Calculated properties

La3Cu2AuBi4 [I-42d]; DFT-PBE; total spin moment per formula unit: 0.00 μB
Sn₄LiTe₅ [I4/mmm]; r2SCAN+rVV10; total spin moment per formula unit: 0.00 μB